First-principles data

According to r2SCAN, layered LiRhO2 has a volume of the unit cell (hexagonal axes) of 112.8 Å³ and a number of atoms in the cell of 12.

At the r2SCAN level, intermetallic LuPb2 (P6/mmm) shows a volume of the unit cell (3 atoms) of 86.55 Å³.

According to PET-OMat-S (machine-learned potential), Pd2Zn3 (P-3m1) has a volume of the unit cell of 82.64 Å³ and a number of atoms in the cell of 5.

At the PET-OMat-S (machine-learned potential) level, the hafnium palladium silicide HfPdSi (Pnma) shows a volume of the unit cell (12 atoms) of 195.2 Å³ and a volume per atom of 16.27 Å³.

At the HSE06 level, SrCaCu2P2 (P63/mmc) shows a volume of the unit cell of 237.0 Å³ and a number of formula units Z of 2.

At the r2SCAN+rVV10 level, Zr3SBr7 (P3m1) shows a volume of the unit cell of 307.1 Å³ and a number of atoms in the cell of 11.

According to PET-MAD-S 1.6 (machine-learned potential), InAl2GaAsBi3 (Pm) has a volume of the unit cell (Z = 1) of 248.7 Å³ and a volume per atom of 31.09 Å³.

According to r2SCAN, ScIn3Ga2Al4N10 (C2) has a volume of the unit cell (40 atoms) of 496.9 Å³.